Within derived from HSE06 and from r²SCAN's bands fitted to HSE06's (with spin-orbit coupling), NaScS2 (Fd-3m) (temperature: 300, bands: hse06, carriers: holes, doping: 19) is found to have a theoretical band gap with spin-orbit coupling of 2.55 eV.

CsBi2Br7 (P-1) was studied in derived from HSE06 and from r²SCAN's bands fitted to HSE06's (with spin-orbit coupling), where its theoretical band gap with spin-orbit coupling equals 2.82 eV.

Within derived from HSE06 and from r²SCAN's bands with HSE06's correction to the gap (with spin-orbit coupling), KAgCl2 (P4/mmm) (temperature: 300, carriers: holes, doping: 19) is found to have a theoretical band gap with spin-orbit coupling of 1.53 eV.